Calculated properties

Crystal	Space group	Theory	Result
HfMo3N4	P2/m	PET-MAD-S 1.6 (machine-learned potential)	cell volume 83.69 Å³; number of formula units Z 1; volume per atom 10.46 Å³
PtCoCu2Al6	#156	GAM	cell volume (10 atoms) 149.0 Å³; volume per atom 14.90 Å³
Co3Ga2B2	#65	HSE06	cell volume (14 atoms) 135.0 Å³; volume per atom 9.640 Å³
BaZnSb2	#139	r2SCAN	cell volume 485.4 Å³; number of atoms in the cell 16; volume per atom 30.34 Å³